DFT results

Calculations on SnIn3Sc4 in Pmma, no. 51 with r2SCAN yield a density of states at the Fermi level of 0.63 per eV per atom. With r2SCAN+rVV10 with HSE06 band edges, we obtain for F-43m YPtSb(110) on I-42d CuGaSe2(110) a valence band offset of YPtSb with respect to CuGaSe2 of 0.977 eV and a conduction band offset of YPtSb with respect to CuGaSe2 of 0.256 eV. With r2SCAN+U, we obtain for Fe2EuBaO5 in P4/mmm, no. 123 (remark: metallic, and in good metals electrons carry most of the heat) a bulk-to-shear modulus ratio of 1.87, a compressional wave velocity of 5.99 km/s, a shear sound velocity of 3.35 km/s, a Debye sound velocity vD of 3.73 km/s, a characteristic Debye temperature Θ of 470 K and a theoretical minimum κL of 1.3 W/mK. With r2SCAN+rVV10 with HSE06 band edges, we obtain for Cl-site O in C8H20Cl4N2Pb in P2_1/c, no. 14 (Wyckoff 4e, x = 0.23, y = 0.07, z = 0.15) (remark: further charges may be stable; By its imaginary polar vibration the perfect crystal would distort at 0 K, and these numbers are for the undistorted form) a ZPL energy for electron capture by the 0 charge state of 2.89 eV, a relaxation energy E_rel (electron capture, initial charge 0) of 1.73 eV, a mean phonon energy Eph for capture of an electron by the 0 charge state of 80 meV, a classical electron capture barrier for charge state 0 of 0.20 eV, a vertical emission energy for radiative electron capture by the 0 state of 1.16 eV and an emission FWHM at room temperature for electron capture in charge state 0 of 0.92 eV. Calculations on GaPtSr in Pnma, no. 62 with r2SCAN yield a maximum ρλ over the transport axes of 17.1 ×10⁻¹⁶ Ω m². With r2SCAN, we obtain for AuSc2YN in P4/mmm, no. 123 an ωp of 2.43 eV, a vF,rms of 2.80 ×10⁵ m/s, a λ × ρ0 of 26.6 ×10⁻¹⁶ Ω m², a minimum unscreened plasma frequency of 1.97 eV, a largest principal value of ωp of 2.63 eV and a ρ0λ along the best axis of 23.5 ×10⁻¹⁶ Ω m². With r2SCAN, we obtain for PdCo2 in Fd-3m, no. 227 a closest Co–Co contact distance of 2.36 angstrom and a NN Co–Pd separation of 2.77 angstrom. Calculations on InHf2N in P6_3/mmc, no. 194 (+3% (11-20) biaxial strain, out-of-plane dimension fixed) with PBEsol yield a lowest q = 0 optical phonon frequency ν_opt (minus sign if imaginary) of 44.15 1/cm.